Calculated properties

When hexagonal Sn2CaP2 (space group P63/mmc, #194) is calculated with r2SCAN+rVV10 (remark: elastically unstable), the C11 is 86.8 GPa, the C12 is 19.6 GPa, the C13 is 7.3 GPa, the C33 is 24.4 GPa and the C44 is -7.6 GPa.
When Hf2ZrCN2 (space group I4mm) is calculated with PET-OMat-S (machine-learned potential), the volume per atom is 12.1 Å3/atom.